Computed values

With r²SCAN+rVV10, we obtain for Sc9Mg3O2 (P-3m1, trigonal) a ratio of the second-largest to the largest principal plasma energy of 1, a solar absorption efficiency of a flat surface of 46 %, a visible light transmission (VLT) at 10 nm film thickness of 34 %, a plasmonic figure of merit −ε′/ε″ at 1550 nm of 0.07, a reflectivity R(λ = 1550 nm) of 64 % and a ΔR between polarizations at 1550 nm of 2 points. Calculations on NbMo2Al (Cmmm, orthorhombic) with r2SCAN yield a ratio of the second-largest to the largest principal plasma energy of 0.87, a solar absorption efficiency of a flat surface of 35 %, a visible light transmission (VLT) at 10 nm film thickness of 14 %, a plasmonic figure of merit −ε′/ε″ at 633 nm of 0.10, a reflectivity R(λ = 633 nm) of 63 % and a ΔR between polarizations at 633 nm of 5 points.